1T-hafnium disulfide (#164), tantalum-on-hafnium substitution, in the growth that favours it most
functional: r²SCAN+rVV10 with HSE06 band edges
formation energy at the VBM for charge state +1: -0.73 eV
formation energy at the VBM for charge state 0: 0.66 eV
formation energy at the VBM for charge state -1: 2.43 eV

Al2SiO5 (Pnnm), Al vacancy, site 4e at 0 0 0.24, in the growth that favours it most
functional: r²SCAN with HSE06 band edges
formation energy at the VBM for charge state +2: 4.53 eV
formation energy at the VBM for charge state 0: 6.47 eV
formation energy at the VBM for charge state -2: 9.87 eV
formation energy at the VBM for charge state -3: 14.15 eV

Ba3CaSi2 (Ibam), interstitial Ca, in the growth that favours it most
functional: r²SCAN with HSE06 band edges
remark: further charges may be stable
formation energy at the VBM for charge state +2: 0.40 eV
formation energy at the VBM for charge state +1: 0.73 eV
formation energy at the VBM for charge state 0: 1.07 eV

KH3Se2O8 (#14), strontium-on-potassium substitution, in equilibrium with the phases into which the crystal would decompose
functional: r²SCAN with HSE06 band edges
remark: further charges may be stable
formation energy at the VBM for charge state +1: -1.97 eV

CdTe (cadmium telluride) (#181), fluorine-on-tellurium substitution, in the growth that favours it most
functional: r²SCAN+rVV10 with HSE06 band edges
formation energy at the VBM for charge state +1: 0.63 eV
formation energy at the VBM for charge state 0: 1.54 eV
formation energy at the VBM for charge state -1: 2.62 eV

Cu2P7 (#12), carbon-on-phosphorus substitution, site 8j at 0.12 0.34 0.17, in the growth that favours it most
functional: r²SCAN with HSE06 band edges
formation energy at the VBM for charge state 0: 2.10 eV
formation energy at the VBM for charge state -1: 2.15 eV

V2SnSrO8 (#15), oxygen monovacancy, site 8f at 0.23 0.23 0.21, in the growth that favours it most
functional: r²SCAN with HSE06 band edges
formation energy at the VBM for charge state +2: -3.61 eV
formation energy at the VBM for charge state +1: -0.90 eV
formation energy at the VBM for charge state 0: 2.35 eV
formation energy at the VBM for charge state -1: 6.21 eV

GaCd2AgS4 (#121), nickel-on-gallium substitution, in the growth that favours it most
functional: r²SCAN with HSE06 band edges
remark: further charges may be stable
formation energy at the VBM for charge state +3: 1.29 eV
formation energy at the VBM for charge state +2: 1.64 eV
formation energy at the VBM for charge state +1: 1.12 eV
formation energy at the VBM for charge state 0: 0.93 eV
formation energy at the VBM for charge state -1: 2.06 eV
formation energy at the VBM for charge state -2: 4.86 eV

ZrMgN2 (#166), magnesium antisite on the zirconium site, in the growth that favours it most
functional: r²SCAN with HSE06 band edges
remark: further charges may be stable
formation energy at the VBM for charge state 0: 3.44 eV
formation energy at the VBM for charge state -1: 3.45 eV
formation energy at the VBM for charge state -2: 3.47 eV

CaAl2O4 (monocalcium aluminate) (#11), calcium self-interstitial, in the growth that favours it most
functional: r²SCAN with HSE06 band edges
remark: further charges may be stable
formation energy at the VBM for charge state +2: -4.75 eV

SrAs2O6 (P-31m), Nd on Sr's site, in the growth that favours it most
functional: r²SCAN with HSE06 band edges
formation energy at the VBM for charge state +1: -2.82 eV
formation energy at the VBM for charge state -1: 7.40 eV

ordered MgTe0.75S0.25 (#31), aluminum-on-magnesium substitution, site 2a at 0 0.83 0.45, in the growth that favours it most
functional: r²SCAN+rVV10 with HSE06 band edges
formation energy at the VBM for charge state +1: -1.62 eV
formation energy at the VBM for charge state -1: 4.15 eV